Calculated properties

crystal, space group, system, functional, remark, result, observed
hexagonal Mg-Pd-Cu-In compound Mg3Pd2CuIn3, P-62m, -, DFT-r2SCAN, -, elastic constant (C11) 141 GPa; elastic constant (C12) 67.0 GPa; elastic constant (C13) 63.0 GPa; elastic constant (C33) 96.3 GPa; elastic constant (C44) 39.6 GPa, -
alpha-TeO2, P41212, "O vacancy, in the growth that favours it most", r²SCAN with HSE06 band edges, further charges may be stable, formation energy with Fermi level at valence band top (charge +2) -2.63 eV; formation energy with Fermi level at valence band top (charge +1) -0.68 eV; formation energy with Fermi level at valence band top (charge 0) 1.12 eV, -
"melt-quenched amorphous Se-Te-Sb-Si (35.7 at.% Te, 10 at.% Sb and 5 at.% Si, balance Se)", -, -, r²SCAN+D3, a learned potential made the glass, formation energy -0.041 eV/atom, -
HfAuZn2, F-43m, -, DFT (LDA), -, lowest optical phonon at the zone centre (negative if imaginary) 119.0 cm⁻¹, -
tetragonal MgRhGe (magnesium rhodium germanide), P4/nmm, -, DFT-r2SCAN, -, nearest neighbours (Rh–Ge) 2.51 Å; nearest neighbours (Mg–Ge) 2.76 Å, -
cubic PtIn6Ge2O9, Fm-3m, "Ge_i defect, defect formation energy minimized over growth conditions", r²SCAN with HSE06 band edges, further charges may be stable, formation energy with Fermi level at valence band top (charge +2) 2.02 eV; formation energy with Fermi level at valence band top (charge +1) 3.82 eV; formation energy with Fermi level at valence band top (charge 0) 5.38 eV, -
kesterite Na2ZnSnS4, -, -, DFT-r2SCAN, -, energy of formation -1.00 eV per atom, -
RhIr4, R-3m, -, DFT-r2SCAN, -, shear modulus 224 GPa; Young's modulus 556 GPa; Poisson ratio 0.24; density 20.5 g/cm³; hydrostatic bulk modulus 360 GPa; universal anisotropy index 0.20, -
SiO2, Cc, -, DFT-HSE06, -, calculated band gap 7.42 eV, "SiO2 (amorphous, fused silica): band gap 8.9 eV"
tetragonal SnMoO4 (tin molybdenum oxide), I4_1md, -, DFT-r2SCAN, -, net moment 0.33 μB per atom, -
Ne, Fm-3m, -, r²SCAN+rVV10, -, mean Bader charge (Ne) 0.00 e, -
monoclinic RbLiF3 (rubidium lithium fluoride), P2_1/c, -, DFT-r2SCAN, -, electron density of states mass 38 m_e; effective density of conduction states at 300 K 5.8e+21 per cm³; distance to the next conduction band 0.00 eV; hole mass 8.2 m_e; hole density of states mass 19 m_e; effective density of valence states at 300 K 2e+21 per cm³, -
monoclinic ordered Ba0.5Sr0.5Bi2, Pm, -, r²SCAN+rVV10, -, resistivity times mean free path along worst axis 228 ×10⁻¹⁶ Ω m², -
Y3SnN, Pm-3m, -, G0W0 from r²SCAN, -, lifetime of electrons at 2 eV by G0W0 2.67 fs; inelastic mean free path of electrons at 2 eV by G0W0 1.2 nm; inelastic mean free path of electrons at 5 eV by G0W0 0.4 nm; lifetime of holes at 2 eV by G0W0 8.5 fs; inelastic mean free path of holes at 2 eV by G0W0 2.2 nm, -
tetragonal Fe-Co-Pd-Ni compound Fe4Co2PdNi, P4mm, "uniaxially strained by +2% along [110], zero transverse strain", DFT-PBEsol, -, net moment 1.93 μB per atom, -
monoclinic Au(AsF6)F, P2_1/c, -, r²SCAN+rVV10, -, elastic constant (C46) -2.9 GPa, -
trigonal KAgTcBr6 (potassium silver technetium bromide), P-31c, -, r²SCAN+rVV10, -, electron density of states mass 7.1 m_e; effective density of conduction states at 300 K 4.8e+20 per cm³; distance to the next conduction band of its spin 0.00 eV; hole mass 28 m_e; hole density of states mass 18 m_e; effective density of valence states at 300 K 2e+21 per cm³, -
rhombohedral ordered HfGa0.5Al1.5, R-3m, -, HSE03, -, bulk modulus 123 GPa, -
hexagonal Ni-Ir compound NiIr3, P-6m2, -, DFT-r2SCAN, -, states at the Fermi level per eV per atom of its element (Ni 3d) 1.08; states at the Fermi level per eV per atom of its element (Ir 5d) 1.03, -
tetragonal Ta-Rh-Pt-Cu compound TaRhPtCu, I-4m2, -, DFT-r2SCAN, -, bulk modulus 256 GPa, -
hexagonal Nd-Co-Ga compound NdCo4Ga, P6/mmm, -, DFT-r2SCAN, -, energy of formation -0.17 eV per atom, -
monoclinic KAg2GaF6 (potassium silver gallium fluoride), P2_1/c, -, DFT-r2SCAN, -, mean Bader charge (K) 0.89 e; mean Bader charge (Ag) 0.79 e; mean Bader charge (Ga) 2.19 e; mean Bader charge (F) -0.78 e, -
trigonal HfZrTi2S8 (hafnium zirconium titanium sulfide), P3m1, "uniaxially strained by -3% along [11-20], zero transverse strain", rVV10, -, lowest optical phonon at the zone centre (negative if imaginary) -28.00 cm⁻¹, -
Sc2ZrSe4, C2/m, -, DFT-r2SCAN, -, elastic constant (C44) 32.5 GPa; elastic constant (C55) 25.0 GPa; elastic constant (C66) 50.3 GPa; elastic constant (C15) -2.4 GPa; elastic constant (C25) 7.1 GPa; elastic constant (C35) 5.4 GPa, -